First-principles data

Formula	Symmetry	Case	Theory	Result
Tb2Ni3B6	Cmmm, No. 65	-	r2SCAN	ε2^inter(0.5 eV) 52; ε2^inter(0.75 eV) 36; ε2^inter(1 eV) 38; ε2^inter(1.25 eV) 35; ε2^inter(1.5 eV) 29; ε2^inter(2 eV) 16
ZrZnSb2	P4/mmm, No. 123	-	r2SCAN	absorption cross section per unit volume of a small sphere in water from 400 to 700 nm 14 μm²/μm³; absorption cross section per unit volume of a small sphere in water from 700 to 1350 nm 4.3 μm²/μm³
Ag2CdSiSe4	Pmn21	-	r2SCAN	crystal density 5.44 g/cm3; formation energy with respect to competing phases 3 meV per atom; E_coh 3.15 eV/atom
Zn2SiSe4	I-4, No. 82	(102) surface	r2SCAN+rVV10	surface energy per unit area 0.69 J/m²
La2Si3O9	P6_3/m, No. 176	-	r2SCAN	single-crystal elastic constant C11 110 GPa; single-crystal elastic constant C12 39.6 GPa; single-crystal elastic constant C13 32.0 GPa; single-crystal elastic constant C33 109 GPa; single-crystal elastic constant C44 25.7 GPa
hexagonal Co(10-10)/rhombohedral InF3(10-14), lattice match 2	-	-	r2SCAN+rVV10	shortest interfacial contact distance 1.94 angstrom; potential step due to the interface dipole -2.75 eV
CuZn2F6	P2_1/c, No. 14	at T = 300 K	r2SCAN	lattice thermal conductivity κL in the a direction 3.7 W/(m·K); κ_lat (b axis) 1.9 W/(m·K); c-axis lattice thermal conductivity 3.2 W/(m·K)
Ca2TiNbO6	R3, No. 146	-	r2SCAN	atomic volume 12.7 Å^3/atom